{"formula": "Ca5Nb4O15", "sg": "P-3c1, No. 165", "xc": "derived from HSE06, and from the study of self-trapping (r²SCAN, with the carrier's self-interaction removed), with any spin-orbit correction", "theoretical energy gap, corrected for any spin-orbit coupling, minus the depth of the self-trapped electron state below the CBM [eV]": 3.72}
{"formula": "yttrium oxytungstate", "sg": "C2/c, No. 15", "xc": "derived from HSE06, and from the study of self-trapping (r²SCAN, with the carrier's self-interaction removed), with any spin-orbit correction", "theoretical energy gap, corrected for any spin-orbit coupling, minus the depth of the self-trapped electron state below the CBM [eV]": 2.40}
{"formula": "Ba4Nb2O9", "sg": "P321", "xc": "derived from HSE06, and from the study of self-trapping (r²SCAN, with the carrier's self-interaction removed), with any spin-orbit correction", "theoretical energy gap, corrected for any spin-orbit coupling, minus the depth of the self-trapped electron state below the CBM [eV]": 3.53}
{"formula": "magnesium zirconate", "sg": "R-3, No. 148", "xc": "derived from HSE06, and from the study of self-trapping (r²SCAN, with the carrier's self-interaction removed), with any spin-orbit correction", "theoretical energy gap, corrected for any spin-orbit coupling, minus the depth of the self-trapped electron state below the CBM [eV]": 4.37}